{"compound": "La₈IrAs₃Te₄", "space_group": "R3̄m", "method": "r²SCAN+rVV10", "site moments (Ir) [μB]": -0.05}
{"compound": "Ba2CuSb3", "space_group": "Fmmm", "method": "r²SCAN+rVV10", "mean Bader charge (Ba) [e]": 1.31, "mean Bader charge (Cu) [e]": -0.27, "mean Bader charge (Sb) [e]": -0.78}
{"compound": "Rb₂CuCl₄", "space_group": "Cmce", "method": "r²SCAN with spin–orbit coupling", "orbital moments (spins along a, Cu) [μB]": 0.029, "orbital moments (spins along b, Cu) [μB]": 0.048}
{"compound": "Pb₃Sn₂S₄Se", "space_group": "R3m", "system": "under biaxial strain of -0.8% in the (0001) plane", "method": "r²SCAN", "lattice constant a [Å]": 4.169, "density [g/cm³]": 6.782, "mean distance to the nearest neighbour [Å]": 2.945, "shortest distance from S to its first shell of neighbours [Å]": 2.908, "longest distance from S to its first shell of neighbours [Å]": 2.983, "strain normal to the (0001) plane [%]": 0.955}